Computed values

r2SCAN run on Na2SrCaF8 (Imm2) finished: E_hull = 83 meV/atom, atomisation energy per atom = 4.12 eV atom⁻¹, DOS(EF) = 0.19 per eV per atom, bare electronic specific heat coefficient γ = 5.3 mJ/(mol K²), ρ_calc = 3.22 g/cm^3
r2SCAN run on VRhH (vanadium rhodium hydride) (No. 123) finished: E_hull = 22 meV/atom, atomisation energy per atom = 4.48 eV atom⁻¹, DOS(EF) = 0.41 per eV per atom, bare electronic specific heat coefficient γ = 2.88 mJ/(mol K²), ρ_calc = 8.90 g/cm^3
r2SCAN run on intermetallic La3U2Tc4 (No. 12) finished: E_hull = 54 meV/atom, atomisation energy per atom = 5.44 eV atom⁻¹, DOS(EF) = 0.94 per eV per atom, bare electronic specific heat coefficient γ = 19.89 mJ/(mol K²), ρ_calc = 9.77 g/cm^3, spin-orbit-corrected formation energy per atom = -0.136 eV atom⁻¹
r2SCAN run on intermetallic Ni4IrCu (No. 12) finished: E_hull = 37 meV/atom, atomisation energy per atom = 4.91 eV atom⁻¹, DOS(EF) = 1.05 per eV per atom, bare electronic specific heat coefficient γ = 14.94 mJ/(mol K²), ρ_calc = 11.91 g/cm^3, spin-orbit-corrected formation energy per atom = 0.025 eV atom⁻¹
r2SCAN run on intermetallic La2NiIr2 (No. 71) finished: E_hull = 43 meV/atom, atomisation energy per atom = 5.97 eV atom⁻¹, DOS(EF) = 0.43 per eV per atom, bare electronic specific heat coefficient γ = 5.05 mJ/(mol K²), ρ_calc = 11.4 g/cm^3, spin-orbit-corrected formation energy per atom = -0.609 eV atom⁻¹
r2SCAN run on Nb13Au3 (Amm2) finished: E_hull = 37 meV/atom, atomisation energy per atom = 5.94 eV atom⁻¹, DOS(EF) = 0.74 per eV per atom, bare electronic specific heat coefficient γ = 28.2 mJ/(mol K²), ρ_calc = 10.45 g/cm^3, spin-orbit-corrected formation energy per atom = -0.091 eV atom⁻¹
r2SCAN run on La2Mn3FeGe4 (lanthanum manganese iron germanide) (No. 115) finished: E_hull = 21 meV/atom, atomisation energy per atom = 4.36 eV atom⁻¹, DOS(EF) = 0.34 per eV per atom, bare electronic specific heat coefficient γ = 8.0 mJ/(mol K²), ρ_calc = 6.76 g/cm^3
r2SCAN run on MoMn3B4 (Pm) finished: E_hull = 24 meV/atom, atomisation energy per atom = 5.47 eV atom⁻¹, DOS(EF) = 0.24 per eV per atom, bare electronic specific heat coefficient γ = 4.56 mJ/(mol K²), ρ_calc = 6.97 g/cm^3
r2SCAN run on intermetallic HfZr2Co2 (No. 127) finished: E_hull = 161 meV/atom, atomisation energy per atom = 5.57 eV atom⁻¹, DOS(EF) = 1.11 per eV per atom, bare electronic specific heat coefficient γ = 13.00 mJ/(mol K²), ρ_calc = 9.08 g/cm^3, spin-orbit-corrected formation energy per atom = -0.136 eV atom⁻¹
r2SCAN run on Mn3C2 (manganese carbide) (No. 62) finished: E_hull = 86 meV/atom, atomisation energy per atom = 4.97 eV atom⁻¹, DOS(EF) = 0.46 per eV per atom, bare electronic specific heat coefficient γ = 5.40 mJ/(mol K²), ρ_calc = 6.85 g/cm^3
r2SCAN+rVV10 run on K3Pu2ZrSe6 (potassium plutonium zirconium selenide) (No. 12) finished: E_hull = 9 meV/atom, atomisation energy per atom = 4.44 eV atom⁻¹, DOS(EF) = 0.46 per eV per atom, bare electronic specific heat coefficient γ = 13.1 mJ/(mol K²), ρ_calc = 5.67 g/cm^3, spin-orbit-corrected formation energy per atom = -1.727 eV atom⁻¹
r2SCAN run on intermetallic La2Ir4AuSn3 (No. 115) finished: E_hull = 77 meV/atom, atomisation energy per atom = 5.53 eV atom⁻¹, DOS(EF) = 0.52 per eV per atom, bare electronic specific heat coefficient γ = 12.3 mJ/(mol K²), ρ_calc = 12.31 g/cm^3, spin-orbit-corrected formation energy per atom = -0.565 eV atom⁻¹
r2SCAN run on HfNbSi2 (Pmc21) finished: E_hull = 80 meV/atom, atomisation energy per atom = 6.25 eV atom⁻¹, DOS(EF) = 0.42 per eV per atom, bare electronic specific heat coefficient γ = 3.92 mJ/(mol K²), ρ_calc = 8.44 g/cm^3, spin-orbit-corrected formation energy per atom = -0.721 eV atom⁻¹
r2SCAN run on Na3CeZr2S6 (sodium cerium zirconium sulfide) (No. 12) finished: E_hull = 51 meV/atom, atomisation energy per atom = 4.84 eV atom⁻¹, DOS(EF) = 0.36 per eV per atom, bare electronic specific heat coefficient γ = 10.2 mJ/(mol K²), ρ_calc = 3.75 g/cm^3
r2SCAN run on intermetallic Ba7Ca5 (No. 12) finished: E_hull = 25 meV/atom, atomisation energy per atom = 2.03 eV atom⁻¹, DOS(EF) = 0.85 per eV per atom, bare electronic specific heat coefficient γ = 24.0 mJ/(mol K²), ρ_calc = 2.84 g/cm^3
r2SCAN run on intermetallic Y3Zn8In (No. 160) finished: E_hull = 130 meV/atom, atomisation energy per atom = 2.52 eV atom⁻¹, DOS(EF) = 0.51 per eV per atom, bare electronic specific heat coefficient γ = 14.5 mJ/(mol K²), ρ_calc = 6.74 g/cm^3
r2SCAN run on intermetallic Ti3Ir2Ga (No. 123) finished: E_hull = 40 meV/atom, atomisation energy per atom = 5.97 eV atom⁻¹, DOS(EF) = 0.62 per eV per atom, bare electronic specific heat coefficient γ = 8.76 mJ/(mol K²), ρ_calc = 10.76 g/cm^3, spin-orbit-corrected formation energy per atom = -0.778 eV atom⁻¹
r2SCAN run on Ta2RhPt (I4/mmm) finished: E_hull = 0.0 meV/atom, atomisation energy per atom = 7.39 eV atom⁻¹, DOS(EF) = 0.62 per eV per atom, bare electronic specific heat coefficient γ = 5.88 mJ/(mol K²), ρ_calc = 17.29 g/cm^3, spin-orbit-corrected formation energy per atom = -0.628 eV atom⁻¹
r2SCAN run on La2ScAlO (lanthanum scandium aluminum oxide) (No. 123) finished: E_hull = 58 meV/atom, atomisation energy per atom = 5.11 eV atom⁻¹, DOS(EF) = 1.05 per eV per atom, bare electronic specific heat coefficient γ = 12.30 mJ/(mol K²), ρ_calc = 5.29 g/cm^3
r2SCAN+rVV10 run on FeIrSb6 (iron iridium antimonide) (No. 12) finished: E_hull = 26 meV/atom, atomisation energy per atom = 3.83 eV atom⁻¹, DOS(EF) = 0.03 per eV per atom, bare electronic specific heat coefficient γ = 0.56 mJ/(mol K²), ρ_calc = 8.28 g/cm^3, spin-orbit-corrected formation energy per atom = -0.161 eV atom⁻¹
r2SCAN run on Ca3AgGa2 (Cmmm) finished: E_hull = 46 meV/atom, atomisation energy per atom = 2.88 eV atom⁻¹, DOS(EF) = 0.53 per eV per atom, bare electronic specific heat coefficient γ = 7.50 mJ/(mol K²), ρ_calc = 4.15 g/cm^3
r2SCAN run on Pd3Zn2In2 (C2/m) finished: E_hull = 82 meV/atom, atomisation energy per atom = 3.34 eV atom⁻¹, DOS(EF) = 0.32 per eV per atom, bare electronic specific heat coefficient γ = 5.25 mJ/(mol K²), ρ_calc = 9.76 g/cm^3
r2SCAN run on intermetallic Ca2PdPtZn (No. 44) finished: E_hull = 0.0 meV/atom, atomisation energy per atom = 3.92 eV atom⁻¹, DOS(EF) = 0.40 per eV per atom, bare electronic specific heat coefficient γ = 4.70 mJ/(mol K²), ρ_calc = 7.07 g/cm^3, spin-orbit-corrected formation energy per atom = -0.816 eV atom⁻¹
r2SCAN run on intermetallic Fe2Pd5Cu (No. 139) finished: E_hull = 21 meV/atom, atomisation energy per atom = 4.36 eV atom⁻¹, DOS(EF) = 0.33 per eV per atom, bare electronic specific heat coefficient γ = 6.24 mJ/(mol K²), ρ_calc = 10.49 g/cm^3
r2SCAN run on La2Ru7B8 (lanthanum ruthenium boride) (No. 84) finished: E_hull = 0.0 meV/atom, atomisation energy per atom = 6.54 eV atom⁻¹, DOS(EF) = 0.11 per eV per atom, bare electronic specific heat coefficient γ = 4.6 mJ/(mol K²), ρ_calc = 8.46 g/cm^3
r2SCAN+rVV10 run on Cs2CuPdCl6 (cesium copper palladium chloride) (No. 139) finished: E_hull = 8 meV/atom, atomisation energy per atom = 3.25 eV atom⁻¹, DOS(EF) = 0.17 per eV per atom, bare electronic specific heat coefficient γ = 3.9 mJ/(mol K²), ρ_calc = 4.38 g/cm^3
r2SCAN run on YNiBC (No. 129) finished: E_hull = 0.0 meV/atom, atomisation energy per atom = 6.25 eV atom⁻¹, DOS(EF) = 0.17 per eV per atom, bare electronic specific heat coefficient γ = 1.56 mJ/(mol K²), ρ_calc = 5.88 g/cm^3
r2SCAN run on intermetallic SrCaCu2Ga2 (No. 164) finished: E_hull = 62 meV/atom, atomisation energy per atom = 3.20 eV atom⁻¹, DOS(EF) = 0.65 per eV per atom, bare electronic specific heat coefficient γ = 9.18 mJ/(mol K²), ρ_calc = 4.96 g/cm^3
r2SCAN run on TiVB4 (titanium vanadium boride) (No. 71) finished: E_hull = 6 meV/atom, atomisation energy per atom = 6.63 eV atom⁻¹, DOS(EF) = 0.29 per eV per atom, bare electronic specific heat coefficient γ = 4.08 mJ/(mol K²), ρ_calc = 4.84 g/cm^3
r2SCAN+rVV10 run on Sr3Hg2Sb4 (C2/m) finished: E_hull = 0.0 meV/atom, atomisation energy per atom = 2.88 eV atom⁻¹, DOS(EF) = 0.13 per eV per atom, bare electronic specific heat coefficient γ = 2.79 mJ/(mol K²), ρ_calc = 6.87 g/cm^3, spin-orbit-corrected formation energy per atom = -0.840 eV atom⁻¹
r2SCAN run on intermetallic SrCoIn4 (No. 63) finished: E_hull = 91 meV/atom, atomisation energy per atom = 2.93 eV atom⁻¹, DOS(EF) = 0.45 per eV per atom, bare electronic specific heat coefficient γ = 6.30 mJ/(mol K²), ρ_calc = 6.98 g/cm^3
r2SCAN run on TlAgHg2F8 (thallium silver mercury fluoride) (No. 47) finished: E_hull = 18 meV/atom, atomisation energy per atom = 2.74 eV atom⁻¹, DOS(EF) = 0.17 per eV per atom, bare electronic specific heat coefficient γ = 4.7 mJ/(mol K²), ρ_calc = 8.43 g/cm^3, spin-orbit-corrected formation energy per atom = -1.639 eV atom⁻¹